First-principles data

rhombohedral Gd6MoO12 [R-3]
functional: DFT-r2SCAN
lattice vibrational entropy at 50 K: 34 J/(mol K)
lattice vibrational entropy at 100 K: 120 J/(mol K)
lattice vibrational entropy at 200 K: 291 J/(mol K)
lattice vibrational entropy at 298 K: 431 J/(mol K)
lattice vibrational entropy at 600 K: 726 J/(mol K)
lattice vibrational entropy at 1000 K: 958 J/(mol K)

Ba6SnNb4O18 [R-3m]
functional: DFT-r2SCAN
lattice vibrational entropy at 50 K: 55 J/(mol K)
lattice vibrational entropy at 100 K: 194 J/(mol K)
lattice vibrational entropy at 200 K: 467 J/(mol K)
lattice vibrational entropy at 298 K: 682 J/(mol K)
lattice vibrational entropy at 600 K: 1131 J/(mol K)
lattice vibrational entropy at 1000 K: 1485 J/(mol K)